[HSE06 + spin-orbit coupling] trigonal MoSeS in #164, free carriers (electrons): thermoelectric power (TEP) at 900 K with doping of 1e+18 per cubic centimetre = -764 μV/K, thermoelectric power (TEP) at 900 K with doping of 1e+19 per cubic centimetre = -577 μV/K, thermoelectric power (TEP) at 900 K with doping of 1e+20 per cubic centimetre = -380 μV/K, thermoelectric power (TEP) at 900 K with doping of 1e+21 per cubic centimetre = -186 μV/K
[r2SCAN] monoclinic Ti2CoRhBi2 in #6: valence-band separation E_v1 − E_v2 = 0.01 eV
[HSE06] B-Ta2O5 in C2/c, Pt on Ta's site (remark: further charges may be stable): zero-phonon line energy E_ZPL for capture of an electron by the defect with charge 0 = 3.27 eV, reorganisation energy λ for electron capture by a centre of charge 0 = 1.34 eV, mean phonon energy ħω for electron capture at q = 0 = 54 meV, HR factor S, lower limit (e⁻ capture, charge state 0) = 24.6, classical barrier for nonradiative electron capture in the 0 charge state = 0.70 eV, peak emission energy E_em for electron capture at charge 0 (if radiative) = 1.93 eV
[PET-MAD-S 1.6 (machine-learned potential)] tetragonal MgScCo4B4 in #123, Ag substitutional on Mg, 1 of 4 replaced: ΔE_sub = 1.85 eV
[r2SCAN with HSE06's shift] a-Hf-Al-O-N (cation ratio Hf:Al = 54:46, N/(N+O) = 0.44) (remark: a learned potential made the glass): calculated Tauc gap = 3.735 eV, n at 633 nm = 2.220
[r2SCAN] cubic Zr3TiO8 in #215: formation enthalpy = -3.68 eV per atom
[r2SCAN] cubic Tl2AgRhF6 in #225: volume per atom = 16.3 Å3/atom
[r2SCAN+rVV10] Ba2SrB2S6 in C2/m: mean vibrational wavenumber of the Ba sublattice = 75 cm⁻¹, mean vibrational wavenumber of the Sr sublattice = 123 cm⁻¹, mean vibrational wavenumber of the B sublattice = 625 cm⁻¹, mean vibrational wavenumber of the S sublattice = 227 cm⁻¹
[r2SCAN] hexagonal TiCrNi6 in #187: bulk modulus B = 204 GPa
[r2SCAN] tetragonal K3CmF8 in #139: formation enthalpy = -3.04 eV per atom
[r2SCAN] hexagonal Zr10In3Sb3 in #189: G = 55 GPa, modulus of elasticity = 141 GPa
[r2SCAN+rVV10 shifted to the HSE06 gap] tetragonal HgGaAlSe4 in #82: n(0) = 2.61, high-frequency dielectric constant = 6.84, n(589 nm) = 2.88, long-wavelength refractive-index anisotropy = 0.060, double refraction for 589 nm light = 0.090, direct absorption edge (α = 1 μm⁻¹) = 2.34 eV
[PBEsol] LiCd2InTe2Se2 in Fmm2: calculated electronic band gap = 1.00 eV
[r2SCAN] triclinic BaV10S16 in #2: bare plasma frequency ω_pl = 0.52 eV, rms Fermi velocity ⟨v_F²⟩^(1/2) = 1.11 ×10⁵ m/s, interconnect figure of merit ρλ = 216 ×10⁻¹⁶ Ω m², ħω_p,min = 0.24 eV, Drude plasma energy (maximum over directions) = 0.78 eV, figure of merit ρλ along the optimal transport axis = 104 ×10⁻¹⁶ Ω m²
[r2SCAN+rVV10 shifted to the HSE06 gap] monoclinic C11H10O2 in #4: n(0) = 1.85, high-frequency dielectric constant = 3.44, n(589 nm) = 1.94, long-wavelength refractive-index anisotropy = 0.137, double refraction for 589 nm light = 0.159, Abbe's number = 13
[r2SCAN] LiIn2SbTe2 in I-4m2, -1.5% biaxial strain in the (110) plane (remark: without LO-TO splitting): highest Γ-point phonon frequency = 331 cm⁻¹
[PBEsol+D3(BJ)] CsBiTe2 in R3m: m_e* = 0.14 m_e
[r2SCAN] orthorhombic CoZnGa4 in #72: occupation n_4p per Ga atom = 2.2, normalized first moment of the occupied Ga 4p projected density of states about E_F = -4.09 eV
[r2SCAN] alpha-Al2O3 in #167, C substitutional on Al next to a Ga substitutional on Al (remark: C_Al–Ga_Al(-1) has rearranged away from the named sites; C_Al–Ga_Al(-4) has rearranged away from the named sites; the host may rearrange around C_Al–Ga_Al(-4); C_Al–Ga_Al(-4) may not be converged): (-/4-) charge transition level above the VBM = 5.19 eV
[r2SCAN+rVV10] NaLiTe in Pnma, at 300 K: 3rd-order/2nd-order force ratio in percent for thermal displacements with classical statistics = 25, percent 4-phonon contribution to τ⁻¹ of heat-carrying phonons = 11, coherences' conductivity κ_C as a percentage of total lattice thermal conductivity = 5
[r2SCAN+rVV10] orthorhombic K2PdSb2 in #63: average K Bader charge = 0.77 e, average Pd Bader charge = -0.52 e, average Sb Bader charge = -0.51 e
[HSE06] C2H2Cl2N2PbS2 in P212121: calculated electronic band gap = 3.70 eV
[r2SCAN] monoclinic Cu5Zn2Al2 in #12: formation enthalpy = -0.16 eV per atom
[r2SCAN with HSE06 band edges] BaSi4O9 in P321, F on O's site, site 6g at 0.26 0.74 0.68, in the growth that favours it most: midgap formation energy = 0.48 eV
[r2SCAN] monoclinic Sr8Cu4Mn6O15S4 in #12: μ_0M_s = 0.16 T, spin polarization of the density of states at the Fermi level = 49 %
[HSE06] monoclinic Sb2Se3 in #14: high-frequency dielectric constant = 10.2, n = 3.20, n_max − n_min = 0.680, reflectance R (hν < E_g) = 0.274, optical polarizability = 25.8 Å³ per formula unit; vs experimental value: Sb2Se3 (Sb2S3 type, Pnma): electronic permittivity 15.1 (single crystal, along c, 300 K, infrared reflectivity); Sb2Se3 (amorphous): refractive index 4.013 (at 633 nm, ellipsometry)
[r2SCAN] Au2PdAl in Cmcm: D(E_F) = 0.30 per eV per atom
[PBEsol] rhombohedral Ge3Si in #160: volume per atom = 22.0 Å3/atom
[HISS] rhombohedral Sn2SiGe2 in #160: volume per atom = 26.4 Å3/atom
[r2SCAN] Cu15Ga4Si in P4/mmm: bare Drude plasma energy = 7.78 eV, lowest bare plasma energy over all polarisations = 7.25 eV, lowest plasmon energy ħω_pl = 16.69 eV, plasmonic figure of merit −ε′/ε″ at 633 nm = 0.97, absorptance averaged over the solar spectrum in the opaque limit = 22 %, visible light transmittance of a 10 nm film = 31 %
[r2SCAN+rVV10] triclinic C9H10BrNO4S in #2: hole effective mass at 5° from [01−1] = 1.1 m_e, hole effective mass at 28° from [1−10] = 6.7 m_e
[r2SCAN] cubic ScPtZn2 in #225: D(E) averaged from about 0.2 eV below to about 0.2 eV above E_F = 0.329 states/eV per atom, Fermi velocity averaged over the Fermi surface = 6.952 10⁵ m/s, Drude ħω_p (rms average over x, y and z) = 5.367 eV, directionally averaged resistivity–mean free path product = 12.50 10⁻¹⁶ Ω m²